r2SCAN+D4 run on LiCdPS4 (#82) finished: calculated minimum direct energy gap = 3.479 eV
r2SCAN meta-GGA run on ScFeC2 (#129) finished: density = 5.00 g/cc, E_compound − E_competing phases = 37 meV atom⁻¹, atomization energy per atom = 6.27 eV/atom, density of states at the Fermi level = 0.27 per eV per atom